With DFT-r2SCAN, we obtain for Mo<sub>2</sub>As<sub>3</sub> (C2/m) a 450 nm reflectance of 46 %, a 550 nm reflectance of 44 %, a 633 nm reflectance of 45 % and a 650 nm reflectance of 45 %.
With DFT-r2SCAN, we obtain for RhAuAl<sub>2</sub> (P4/mmm) a 450 nm reflectance of 49 %, a 550 nm reflectance of 51 %, a 633 nm reflectance of 52 % and a 650 nm reflectance of 57 %.
With DFT-r2SCAN, we obtain for Sr<sub>2</sub>Ag<sub>3</sub> (Immm) a 450 nm reflectance of 62 %, a 550 nm reflectance of 64 %, a 633 nm reflectance of 67 % and a 650 nm reflectance of 67 %.
Calculations on BiHfSnO<sub>6</sub> (P4<sub>2</sub>nm) with DFT-r2SCAN yield a 450 nm reflectance of 14 %, a 550 nm reflectance of 19 %, a 633 nm reflectance of 19 % and a 650 nm reflectance of 18 %.
Calculations on Pd<sub>3</sub>CuAu (C2/c) with DFT-r2SCAN yield a 450 nm reflectance of 56 %, a 550 nm reflectance of 63 %, a 633 nm reflectance of 66 % and a 650 nm reflectance of 67 %.
With DFT-r2SCAN, we obtain for MgNi<sub>5</sub>As<sub>2</sub> (Immm) a 450 nm reflectance of 49 %, a 550 nm reflectance of 58 %, a 633 nm reflectance of 61 % and a 650 nm reflectance of 61 %.
Calculations on Sc<sub>5</sub>Pt<sub>2</sub>Sb (I4/mcm) with DFT-r2SCAN yield a 450 nm reflectance of 38 %, a 550 nm reflectance of 40 %, a 633 nm reflectance of 51 % and a 650 nm reflectance of 52 %.
With DFT-r2SCAN, we obtain for SrLaRh<sub>2</sub>In<sub>4</sub> (Amm2) a 450 nm reflectance of 49 %, a 550 nm reflectance of 47 %, a 633 nm reflectance of 49 % and a 650 nm reflectance of 50 %.